DFT results

SnScAgSe₄ (Imma, No. 74)
functional: r2SCAN+rVV10
Sn-site V_zz: -2.42 ×10²¹ V/m²
electric field gradient asymmetry η at the tin nucleus: 0.83